compound	space group	system	functional	smaller of the magnetic-ion shares of the valence and conduction band edge states in DMFT, taken as 0 when no gap exists or a wide band sets it [%]
Fe6GeSb3	P6_3/m, hexagonal	double counting: fixed, kelvin: 600	r²SCAN+DMFT at 600 K with a fixed double counting	0.00
BaO3Tc	Pm-3m, cubic	double counting: following, bands: r2scan, kelvin: 600	r²SCAN+DMFT at 600 K with no U on the anions	0.00
Pd3SV	Cc, monoclinic	double counting: fixed, bands: pbesol, kelvin: 600	PBEsol+DMFT at 600 K with a fixed double counting	0.00
AlMn4Ti5	P4/mmm, tetragonal	double counting: fixed, bands: r2scan, kelvin: 600	r²SCAN+DMFT at 600 K with a fixed double counting	0.00